DFT results

r²SCAN+rVV10 run on NaVTe2 in C2/m, No. 12 finished: EFG V_zz (Na) = -0.42 ×10²¹ V/m², electric field gradient asymmetry η at the sodium nucleus = 0.05, magnitude of e²qQ/h at the Na site = 1.06 MHz, highest ν_NQR(Na) = 0.532 MHz, EFG V_zz (V) = -5.61 ×10²¹ V/m², electric field gradient asymmetry η at the vanadium nucleus = 0.84
r²SCAN+U+rVV10 run on CdI2-type MnI2 finished: EFG V_zz (Mn) = -0.057 ×10²¹ V/m², electric field gradient asymmetry η at the manganese nucleus = 0.00, magnitude of e²qQ/h at the Mn site = 0.458 MHz, highest ν_NQR(Mn) = 0.137 MHz, EFG V_zz (I) = -4.23 ×10²¹ V/m², electric field gradient asymmetry η at the iodine nucleus = 0.00
DFT (r2SCAN) run on Na2MgPuS4 in P2/m, No. 10 finished: EFG V_zz (Mg) = 0.20 ×10²¹ V/m², electric field gradient asymmetry η at the magnesium nucleus = 0.50, magnitude of e²qQ/h at the Mg site = 0.984 MHz, highest ν_NQR(Mg) = 0.283 MHz
DFT (r2SCAN) run on Th(SeO3)(SeO4) in P21/c finished: EFG V_zz (Th) = -22.3 ×10²¹ V/m², electric field gradient asymmetry η at the thorium nucleus = 0.28, magnitude of e²qQ/h at the Th site = 1674 MHz, highest ν_NQR(Th) = 495 MHz
r²SCAN+rVV10 run on C8H20Br4N2Pb in P21/c, No. 14 finished: EFG V_zz (N) = 1.28 ×10²¹ V/m², electric field gradient asymmetry η at the nitrogen nucleus = 0.48, magnitude of e²qQ/h at the N site = 0.632 MHz, highest ν_NQR(N) = 0.550 MHz, EFG V_zz (Pb) = -10.7 ×10²¹ V/m², electric field gradient asymmetry η at the lead nucleus = 0.29
DFT (r2SCAN) run on UOs2 in Fd-3m finished: EFG V_zz (U) = 0.00 ×10²¹ V/m²
DFT (r2SCAN) run on AlV3O9 in C2/c, No. 15 finished: EFG V_zz (Al) = 0.64 ×10²¹ V/m², electric field gradient asymmetry η at the aluminum nucleus = 0.74, magnitude of e²qQ/h at the Al site = 2.26 MHz, highest ν_NQR(Al) = 0.625 MHz
DFT (r2SCAN) run on ZrVIr in Imma, No. 74 finished: EFG V_zz (Zr) = -2.06 ×10²¹ V/m², electric field gradient asymmetry η at the zirconium nucleus = 0.69, magnitude of e²qQ/h at the Zr site = 8.75 MHz, highest ν_NQR(Zr) = 2.44 MHz, EFG V_zz (V) = -2.86 ×10²¹ V/m²
r²SCAN+U run on CrSnAsO6 in P42nm finished: EFG V_zz (As) = -2.19 ×10²¹ V/m², electric field gradient asymmetry η at the arsenic nucleus = 0.84, magnitude of e²qQ/h at the As site = 16.5 MHz, highest ν_NQR(As) = 9.16 MHz
DFT (r2SCAN) run on Gd2HfO5 in C2/c, No. 15 finished: EFG V_zz (Gd) = -15.6 ×10²¹ V/m², electric field gradient asymmetry η at the gadolinium nucleus = 0.69, magnitude of e²qQ/h at the Gd site = 480 MHz, highest ν_NQR(Gd) = 258 MHz, EFG V_zz (Hf) = 18.7 ×10²¹ V/m², electric field gradient asymmetry η at the hafnium nucleus = 0.69
DFT (r2SCAN) run on Cu3InTiS4 in P21/m, No. 11 finished: EFG V_zz (In) = -5.59 ×10²¹ V/m², electric field gradient asymmetry η at the indium nucleus = 0.39, magnitude of e²qQ/h at the In site = 104 MHz, highest ν_NQR(In) = 17.2 MHz, EFG V_zz (Ti) = -2.13 ×10²¹ V/m², electric field gradient asymmetry η at the titanium nucleus = 0.10
r²SCAN+rVV10 run on RbKGeSeS2 in C2/m finished: EFG V_zz (Rb) = 2.70 ×10²¹ V/m², electric field gradient asymmetry η at the rubidium nucleus = 0.18, magnitude of e²qQ/h at the Rb site = 8.72 MHz, highest ν_NQR(Rb) = 4.38 MHz, EFG V_zz (K) = 0.99 ×10²¹ V/m², electric field gradient asymmetry η at the potassium nucleus = 0.07
r²SCAN+rVV10 run on ordered SnSe0.5S1.5 in Cm, No. 8 finished: EFG V_zz (Se) = -5.36 ×10²¹ V/m², electric field gradient asymmetry η at the selenium nucleus = 0.41
DFT (r2SCAN) run on CuScSnSe3 in P21/m, No. 11 finished: EFG V_zz (Cu) = 1.36 ×10²¹ V/m², electric field gradient asymmetry η at the copper nucleus = 0.27, magnitude of e²qQ/h at the Cu site = 7.26 MHz, highest ν_NQR(Cu) = 3.67 MHz, EFG V_zz (Sc) = 0.99 ×10²¹ V/m², electric field gradient asymmetry η at the scandium nucleus = 0.93
DFT (r2SCAN) run on CaAg4Ga2 in P42/mnm finished: EFG V_zz (Ca) = -0.13 ×10²¹ V/m², electric field gradient asymmetry η at the calcium nucleus = 0.94, magnitude of e²qQ/h at the Ca site = 0.126 MHz, highest ν_NQR(Ca) = 0.024 MHz, EFG V_zz (Ag) = -2.60 ×10²¹ V/m², electric field gradient asymmetry η at the silver nucleus = 0.00
DFT (r2SCAN) run on YPtZnGe2 in I-4m2 finished: EFG V_zz (Ge) = 5.42 ×10²¹ V/m², magnitude of e²qQ/h at the Ge site = 25.7 MHz, highest ν_NQR(Ge) = 4.28 MHz
r²SCAN+rVV10 run on CaAg8Te6 in R-3, No. 148 finished: EFG V_zz (Ca) = 0.64 ×10²¹ V/m², electric field gradient asymmetry η at the calcium nucleus = 0.00, magnitude of e²qQ/h at the Ca site = 0.627 MHz, highest ν_NQR(Ca) = 0.134 MHz, EFG V_zz (Te) = -18.6 ×10²¹ V/m², electric field gradient asymmetry η at the tellurium nucleus = 0.54
DFT (r2SCAN) run on SrPbZn2F8 in I-4, No. 82 finished: EFG V_zz (Sr) = -1.53 ×10²¹ V/m², electric field gradient asymmetry η at the strontium nucleus = 0.00, magnitude of e²qQ/h at the Sr site = 11.3 MHz, highest ν_NQR(Sr) = 1.88 MHz, EFG V_zz (Pb) = -2.35 ×10²¹ V/m², electric field gradient asymmetry η at the lead nucleus = 0.00
r²SCAN+U run on AgMnCl3 in R-3, No. 148 finished: EFG V_zz (Ag) = 2.33 ×10²¹ V/m², electric field gradient asymmetry η at the silver nucleus = 0.00, EFG V_zz (Mn) = 0.26 ×10²¹ V/m², electric field gradient asymmetry η at the manganese nucleus = 0.00, magnitude of e²qQ/h at the Mn site = 2.08 MHz, highest ν_NQR(Mn) = 0.623 MHz
r²SCAN+rVV10 run on C14H26N2O12Zn in P-1, No. 2 finished: EFG V_zz (N) = -7.26 ×10²¹ V/m², electric field gradient asymmetry η at the nitrogen nucleus = 0.21, magnitude of e²qQ/h at the N site = 3.59 MHz, highest ν_NQR(N) = 2.88 MHz, EFG V_zz (Zn) = 3.97 ×10²¹ V/m², electric field gradient asymmetry η at the zinc nucleus = 0.64
DFT (r2SCAN) run on dipotassium rhodizonate (KC3O3) finished: EFG V_zz (K) = -1.22 ×10²¹ V/m², electric field gradient asymmetry η at the potassium nucleus = 0.70, magnitude of e²qQ/h at the K site = 1.77 MHz, highest ν_NQR(K) = 0.957 MHz
DFT (r2SCAN) run on Sc10Ge3As3 in P-62m, No. 189 finished: EFG V_zz (Ge) = 7.17 ×10²¹ V/m², electric field gradient asymmetry η at the germanium nucleus = 0.08, magnitude of e²qQ/h at the Ge site = 34.0 MHz, highest ν_NQR(Ge) = 5.66 MHz, EFG V_zz (As) = 6.14 ×10²¹ V/m², electric field gradient asymmetry η at the arsenic nucleus = 0.17
DFT (r2SCAN) run on cubic perovskite NaNbO3 finished: EFG V_zz (Na) = 0.00 ×10²¹ V/m², EFG V_zz (Nb) = 0.00 ×10²¹ V/m², EFG V_zz (O) = 0.80 ×10²¹ V/m², electric field gradient asymmetry η at the oxygen nucleus = 0.00, magnitude of e²qQ/h at the O site = 0.497 MHz, highest ν_NQR(O) = 0.149 MHz
DFT (r2SCAN) run on Rb7Au5H2 in Immm, No. 71 finished: EFG V_zz (H) = 1.25 ×10²¹ V/m², electric field gradient asymmetry η at the hydrogen nucleus = 0.06, magnitude of e²qQ/h at the H site = 0.087 MHz, highest ν_NQR(H) = 0.066 MHz